Simulation summary

- Ag1 S4 Si1 Y1 in P21/m: r²SCAN unit-cell volume 316.7 Å³, number of formula units Z 2
- TaNb4CN4 in Amm2: PET-OMAD-S (machine-learned potential) unit-cell volume 215.5 Å³, number of formula units Z 2, volume per atom 10.78 Å³
- ErSbO4 in I-4m2: PBEsol unit-cell volume 177.2 Å³, number of atoms in the cell 12
- Al1 Bi1 In1 P1 in Pmc21: r²SCAN unit-cell volume (Z = 2) 226.6 Å³, volume per atom 28.32 Å³
- Au2BiSb in R-3m: r2SCAN+rVV10 unit-cell volume (hexagonal axes) 286.6 Å³, number of atoms in the cell 12
- Os3Al4Si in P4/mmm: r²SCAN unit-cell volume (8 atoms) 107.6 Å³
- Fe1 Ge1 O3 in P-1: r²SCAN unit-cell volume (Z = 2) 101.0 Å³, volume per atom 10.10 Å³
- Bi2 Ge1 Se5 Sn1 in R3m: SCAN+rVV10 unit-cell volume (hexagonal axes) 747.1 Å³, number of formula units Z 3, volume per atom 27.67 Å³
- Nb3 Ni4 V1 in I4mm: r²SCAN unit-cell volume 220.2 Å³, number of formula units Z 2
- vacancy-ordered double perovskite Rb2PdCl6 in Fm-3m: HSE06 unit-cell volume 1030 Å³, number of atoms in the cell 36
- Ba1 Ni1 Se3 U1 in Cmcm: r2SCAN+rVV10 unit-cell volume (Z = 4) 603.4 Å³
- Al1 Ga1 S1 Se2 in P1: PET-OMat-S (machine-learned potential) unit-cell volume (Z = 4) 569.3 Å³, volume per atom 28.47 Å³
- Br1 Cl1 N1 in P-1: vdW-DF-cx unit-cell volume (6 atoms) 145.0 Å³
- C8H6IN in P-1: PET-OMAD-S+D3(BJ) (machine-learned potential) unit-cell volume 356.2 Å³, number of atoms in the cell 32
- As1 Cr1 in P63/mmc: PET-OMat-S (machine-learned potential) unit-cell volume (Z = 2) 65.89 Å³, volume per atom 16.47 Å³
- BaSr2MgSi2O8 in P-3m1: r2SCAN+rVV10 unit-cell volume (14 atoms) 181.3 Å³
- Mg3Sn3O6N2 in R-3m: HSE06 unit-cell volume (hexagonal axes, Z = 3) 507.4 Å³
- F6 Li1 Mn1 Rh1 in P42nm: PBE+U unit-cell volume 222.1 Å³, number of atoms in the cell 18
- fluorite-type PtIn2: PBEsol unit-cell volume (Z = 4) 258.4 Å³
- Al2 Cu1 Li1 S4 in P21: r²SCAN unit-cell volume 304.3 Å³, number of atoms in the cell 16, volume per atom 19.02 Å³
- Be1 Li4 N2 in R-3m: r2SCAN+rVV10 unit-cell volume (hexagonal axes, Z = 3) 192.8 Å³, volume per atom 9.180 Å³
- Ca4 Hf3 O10 in I4/mmm: MACE-MPA-0 (machine-learned potential) unit-cell volume 477.4 Å³, number of atoms in the cell 34
- Al1 F6 Sb1 in R-3: r²SCAN unit-cell volume (hexagonal axes) 324.7 Å³, number of formula units Z 3
- Ag2 Au1 Cu1 Ga8 in I4/mmm: PBEsol unit-cell volume (24 atoms) 434.6 Å³